## NbZr4C5 in I4/m
r2SCAN+SOC results
remark: doubtful: it includes the strain energy of another functional's geometry
heat of formation: -1.01 eV per atom

## Cu5Pd5B2 in F-43m
DFT (r2SCAN) results
heat of formation: -0.16 eV per atom

## CsCl-type TlI in Pm-3m
HSE06+D3 results
heat of formation: -0.67 eV per atom
lab value: TlI (Cmcm): formation enthalpy -124 kJ/mol

## PtPd7Mg4 in P-1
DFT (r2SCAN) results
heat of formation: -0.54 eV per atom